Compound & Space group & Method & Remark & Total magnetic moment per formula unit [μB] \\
\hline
Ti$_{2}$Ag$_{4}$Ni$_{2}$B & I4/mmm, #139 & r2SCAN meta-GGA & another spin order may be lower & 4.27 \\